Simulation summary

With r2SCAN, we obtain for KB4N4Cl (P3m1, trigonal) a heat of formation of -1.50 eV atom⁻¹.
Calculations on CsMnVF6 (Imma) with r2SCAN yield a heat of formation of -3.17 eV atom⁻¹.
With r2SCAN, we obtain for CuNbS2 (P-3m1, trigonal) a heat of formation of -0.81 eV atom⁻¹.
With r2SCAN, we obtain for Ti5Te4 (I4/m) a heat of formation of -0.78 eV atom⁻¹.
Calculations on HfGeSe (P4/nmm, tetragonal) with r2SCAN+rVV10 yield a heat of formation of -1.09 eV atom⁻¹.
Calculations on PrThSbSe (R3m, rhombohedral) with r2SCAN+rVV10 yield a heat of formation of -1.59 eV atom⁻¹.
Calculations on Pb2HfSnO6 (R3) with r2SCAN yield a heat of formation of -2.19 eV atom⁻¹.
With PBE, we obtain for AgO (I41/amd, tetragonal) a heat of formation of 0.04 eV atom⁻¹. When Ag2O2 (P21/c) is measured, the formation enthalpy is -5.8 kcal/mol, or -0.0629 eV/atom (298 K).
Calculations on CuGaSi2As4 (I-4, tetragonal) with r2SCAN+rVV10 yield a heat of formation of -0.20 eV atom⁻¹.
Calculations on Ba2SrAsN (Cmcm) with HSE06 yield a heat of formation of -0.86 eV atom⁻¹.
Calculations on Na2RuVO6 (P1) with r2SCAN+U yield a heat of formation of -1.87 eV atom⁻¹.
Calculations on MgGeO3 (C2/m, monoclinic) with r2SCAN yield a heat of formation of -2.34 eV atom⁻¹. When MgGeO3 (phase not stated) is measured, the formation enthalpy is -1208.3 kJ/mol (298 K).
Calculations on BaGa2Te4 (C222, orthorhombic) with r2SCAN+rVV10 yield a heat of formation of -0.82 eV atom⁻¹.
With r2SCAN, we obtain for MgAuAs (P4/nmm, tetragonal) a heat of formation of -0.30 eV atom⁻¹.
With r2SCAN, we obtain for Ni3ZnGaGe (P-6m2, hexagonal) (treated as non-magnetic) a heat of formation of -0.25 eV atom⁻¹.
Calculations on Cs2TlHgBr2Cl4 (I4/mmm, tetragonal) with r2SCAN+rVV10 yield a heat of formation of -1.44 eV atom⁻¹.